First-principles data

crystal & symmetry & system & functional & result & measured \\
\hline
Rb₂VBr₂I₄ & I4/mmm & - & PBEsol+DMFT & γ 86.796 mJ/(mol K²) & - \\
BaLaRu₂O₆ & P4/mmm & on the lattice of BaLaFe2O6 & PBEsol+DMFT & γ 37.83 mJ/(mol K²) & - \\
Sc4Pd2CuAu & R-3m & - & DFT (r2SCAN) & energy above the convex hull 11 meV atom⁻¹; atomization energy per atom 4.68 eV/atom; electronic density of states at the Fermi level N(E_F) 0.69 per eV per atom; unrenormalised electronic heat capacity coefficient 12.96 mJ/(mol K²); volumetric mass density 7.51 g/cm3; heat of formation with spin-orbit effects included -0.742 eV/atom & - \\
Pt-alloyed NiAl₃ (Pt site fraction 4/8 on the Ni sublattice) & - & - & DFT (r2SCAN) & volume change on formation from the elements 1.15 %; ΔH_f -0.549 eV/atom; energy relative to the lowest-energy decomposition products 0.024 eV/atom & - \\
La₂Ni₃Ge₅ & Ibam & - & DFT (r2SCAN) & energy above the convex hull 10 meV atom⁻¹; atomization energy per atom 4.81 eV/atom; electronic density of states at the Fermi level N(E_F) 0.35 per eV per atom; unrenormalised electronic heat capacity coefficient 8.3 mJ/(mol K²); volumetric mass density 7.69 g/cm3 & - \\
Sc₂CuGa₂ & P4/mbm & - & DFT (r2SCAN) & energy above the convex hull 63 meV atom⁻¹; atomization energy per atom 4.07 eV/atom; electronic density of states at the Fermi level N(E_F) 0.60 per eV per atom; unrenormalised electronic heat capacity coefficient 7.05 mJ/(mol K²); volumetric mass density 5.48 g/cm3 & - \\
Cu2ZnSnSe2S2 & C2 & - & r2SCAN, quasi-harmonic to first order, at constant pressure, with the electrons' part, if any & constant-pressure heat capacity C_p at 300 K computed with the r2SCAN functional 188.8 J/(mol K) & - \\
Ru7Ir & I4/mmm & - & PBEsol+DMFT & γ 21.400 mJ/(mol K²) & - \\
YScGa & Pnma & - & DFT (r2SCAN) & energy above the convex hull 0.0 meV atom⁻¹; atomization energy per atom 4.24 eV/atom; electronic density of states at the Fermi level N(E_F) 0.57 per eV per atom; unrenormalised electronic heat capacity coefficient 3.99 mJ/(mol K²); volumetric mass density 4.70 g/cm3 & - \\
ordered Mg₀.₇₅Zn₀.₂₅O & P4̄3m & - & DFT-PBEsol & average linear CTE at 300 K 4.875 ppm/K; Grüneisen constant γ at 300 K 0.715; heat capacity C_p at 300 K 37.50 J/(mol K); entropy S at T = 298.15 K 33.66 J/(mol K) & - \\
Sr₂Pt₄ZnSi₃ & P4̄m2 & - & DFT (r2SCAN) & energy above the convex hull 13 meV atom⁻¹; atomization energy per atom 5.12 eV/atom; electronic density of states at the Fermi level N(E_F) 0.50 per eV per atom; unrenormalised electronic heat capacity coefficient 11.7 mJ/(mol K²); volumetric mass density 9.88 g/cm3; heat of formation with spin-orbit effects included -0.923 eV/atom & - \\
ZrN & P6₃/mmc & - & DFT (r2SCAN) & entropy S at T = 298.15 K 35.40 J/(mol K) & ZrN (cubic, Fm-3m): standard entropy = 38.9 J/(mol K) (298 K) \\
Sc10Ga3Sb3 & P-62m & - & DFT (r2SCAN) & energy above the convex hull 0.0 meV atom⁻¹; atomization energy per atom 4.33 eV/atom; electronic density of states at the Fermi level N(E_F) 0.56 per eV per atom; unrenormalised electronic heat capacity coefficient 21.1 mJ/(mol K²); volumetric mass density 4.85 g/cm3; heat of formation with spin-orbit effects included -0.806 eV/atom & - \\
Mn₃Co₄Ge & I4/mmm & - & r2SCAN, harmonic, at constant volume & C_V(298 K) from r2SCAN harmonic phonons 180.0 J/(mol K) & - \\
Zr₂Au₃Zn₃ & R3m & - & DFT (r2SCAN) & energy above the convex hull 25 meV atom⁻¹; atomization energy per atom 3.70 eV/atom; electronic density of states at the Fermi level N(E_F) 0.21 per eV per atom; unrenormalised electronic heat capacity coefficient 4.00 mJ/(mol K²); volumetric mass density 11.58 g/cm3; heat of formation with spin-orbit effects included -0.465 eV/atom & - \\
YAg(CO₃)₂ & C2/c & - & DFT (r2SCAN) & isochoric heat capacity C_V at T = 50 K 44 J/(mol K); isochoric heat capacity C_V at T = 100 K 91 J/(mol K); isochoric heat capacity C_V at T = 200 K 135 J/(mol K); isochoric heat capacity C_V at T = 298 K 161 J/(mol K); isochoric heat capacity C_V at T = 600 K 207 J/(mol K); isochoric heat capacity C_V at T = 1000 K 230 J/(mol K) & - \\